Computed values

1. BaPd2Si (P63/mmc): r2SCAN meta-GGA product of resistivity and electron mean free path along the least favourable axis 142 ×10⁻¹⁶ Ω m²
2. orthorhombic GaSb₃Se₆ (Cmc2₁): r²SCAN+rVV10 electric field gradient (EFG) V_zz at gallium nuclei 3.07 ×10²¹ V/m², η_Q(Ga) 0.22, absolute value of the nuclear quadrupole coupling constant of gallium 12.7 MHz, highest Ga NQR frequency 6.41 MHz
3. NiV2O4(SeO3)2 (P-1): r²SCAN+U bulk-to-shear modulus ratio 1.38, longitudinal sound velocity 5.56 km/s, transverse speed of sound 3.38 km/s, mean acoustic wave velocity 3.73 km/s, Debye temperature 486 K, minimum lattice thermal conductivity 1.3 W/mK
4. monoclinic AlV₃O₉ (C2/c): DD-r²SCANH calculated E_gap 5.09 eV
5. YMg11Zn (C2/m): r2SCAN meta-GGA Re ε_r at 633 nm wavelength -25, Im(ε) at 633 nm 24
6. cubic Cs₂PbGeBr₆ (Fm3̄m): r²SCAN+rVV10 shifted to the HSE06 gap refractive index n (λ → ∞) 2.31, clamped-ion dielectric permittivity ε(∞) 5.32, index of refraction at 589 nm 2.63, photon energy hν at the 1 per micron onset of direct absorption 1.53 eV, calculated absorption onset energy minus bandgap 0.03 eV, photon energy hν at the 10 per micron onset of direct absorption 2.43 eV
7. Zr2NbB6 (P6/mmm): r2SCAN meta-GGA L* value 76, CIELAB a* (+ red, − green) -1, color parameter b* 1, C* (CIELAB color) 1
8. Sr6S5 (C2/m): GGA-PBEsol (remark: without LO-TO splitting) highest-frequency Γ mode without LO–TO splitting 229 cm-1
9. junction between β-Al₁.₅Ga₀.₅O₃ and β-Ga₂O₃ on a (001) β-Al₀.₇₅Ga₁.₂₅O₃ substrate: a dielectric-dependent hybrid + SOC (remark: this method failed a lab check: barrier for holes) ΔE_v (β-Al₁.₅Ga₀.₅O₃ relative to β-Ga₂O₃) -0.269 eV
10. monoclinic NiRh₅In₆ (P2/m): r2SCAN meta-GGA electric field gradient (EFG) V_zz at nickel nuclei 0.49 ×10²¹ V/m², η_Q(Ni) 0.13, absolute value of the nuclear quadrupole coupling constant of nickel 1.92 MHz, highest Ni NQR frequency 0.964 MHz
11. tetragonal Ta₂VRh₉ (P4/mmm): r2SCAN meta-GGA E_f -0.57 eV atom⁻¹
12. orthorhombic MgScGaO₄ (Imma), N on the O site (N_{O}), Wyckoff position 8i (0.24, 0.25, 0.0), at the chemical potential limit that most favours the defect: r²SCAN with HSE06 band edges E_f(q = +1, E_F = E_VBM) 1.57 eV, E_f(q = 0, E_F = E_VBM) 2.92 eV, E_f(q = -1, E_F = E_VBM) 5.20 eV
13. La4CoAg2 (C2/m): r2SCAN meta-GGA site-projected magnetic moment of Co 0.51 μB
14. orthorhombic Cs₃AuSi₄ (Pmmn), temp. 300 K: r2SCAN meta-GGA median phonon MFP for thermal transport 11 nm, median phonon group velocity (heat-carrying modes) 1.3 km/s, median τ_ph (heat carriers) 7.6 ps
15. trigonal La₂AgIn₃ (P3m1), at a pressure of 1.5 GPa: HSE06 hybrid DFT frequency of the lowest Γ-point optical mode (negative values denote imaginary frequencies) 77.93 cm-1
16. tetragonal Ca₂Pd₉Bi (P4/mmm): r2SCAN meta-GGA R(450 nm) 55 %, R(550 nm) 55 %, R(633 nm) 54 %, R(650 nm) 55 %
17. tetragonal Cs₃PdH₅ (P4/mbm): r2SCAN meta-GGA m_e* 0.91 mₑ
18. cubic MgYAuGa (F4̄3m): r²SCAN+SOC calculated E_gap 0.00 eV
19. monoclinic Tl₂CuHgBr₆ (C2/m): r²SCAN+rVV10 density of states effective mass for electrons 9.5 mₑ, CB effective density of states at 300 K 7.3e+20 per cm³, energy separation to the next conduction band of the same spin 1.39 eV, effective mass (holes) 3.4 mₑ, m_dh* 4.3 mₑ, N_v at 300 K 2.3e+20 per cm³
20. monoclinic Na₂TlGa₃I₆ (C2/m): r²SCAN+rVV10 ΔE_hull 99 meV atom⁻¹, cohesive energy of the solid 2.60 eV atom⁻¹, density 4.76 g/cm^3, ΔE_f with SOC -0.704 eV atom⁻¹
21. tetragonal MgZr₄Co₅ (P4/mmm): r2SCAN meta-GGA interband part of Im ε(ω) at a photon energy of 3 eV 17, interband part of Im ε(ω) at a photon energy of 5 eV 11
22. trigonal LaScGa₂Al₂ (P3̄m1): r2SCAN meta-GGA bulk elastic modulus 78 GPa
23. tetragonal ZrNbCu₂Si₄ (P4mm): r2SCAN meta-GGA R(450 nm) 50 %, R(550 nm) 51 %, R(633 nm) 59 %, R(650 nm) 58 %
24. tetragonal In₂ScPd₃ (P4/mmm): vdW-DF-C09 E_f -0.68 eV atom⁻¹
25. triclinic BiZrO₄ (P1̄), temp. 600 K: r2SCAN meta-GGA lattice thermal conductivity κ_L in the a direction 1.7 W/mK, b-axis lattice thermal conductivity 1.6 W/mK, lattice thermal conductivity along the c axis 1.5 W/mK
26. orthorhombic AgRhO₃ (Pmma): r2SCAN meta-GGA logarithmic derivative of the magnetic moment with respect to volume 10.5, K 162 GPa
27. orthorhombic Ca₂PdF₆ (Cmce): r2SCAN meta-GGA 4d orbital population per Pd atom (occupied states) 8.4, centroid of the occupied Pd 4d PDOS (E_VBM = 0) -1.28 eV, 2p orbital population per F atom (occupied states) 5.7, centroid of the occupied F 2p PDOS (E_VBM = 0) -4.27 eV
28. orthorhombic Y₂MnS₄ (Cmc2₁): GGA-PBEsol (remark: not the ground state; doubtful: the moment doesn't fit the electron count, so bands are partly filled on this k-mesh) D(E) averaged from about 0.4 eV below to about 0.4 eV above E_F 0.220 states/eV per atom, spin polarization near the Fermi level 81.20 %, maximum local spin moment 4.222 μB
29. orthorhombic YLuO₃ (Pnma): HSE06 hybrid DFT calculated E_gap 6.11 eV
30. amorphous Se₆₂As₁₇Ge₁₁Si₁₀: r²SCAN with HSE06's shift (remark: a learned potential made the glass) index of refraction at 1550 nm 2.420
31. tetragonal Mn₂FeZnC (P4/mmm): r2SCAN meta-GGA Fe–C nearest-neighbor distance 1.88 Å, Mn–C nearest-neighbor distance 1.99 Å, Mn–Zn nearest-neighbor distance 2.74 Å
32. tetragonal Nb₂VO₆ (P4₂/mnm): r²SCAN+U absolute value of the nuclear quadrupole coupling constant of vanadium 0.748 MHz, highest V NQR frequency 0.152 MHz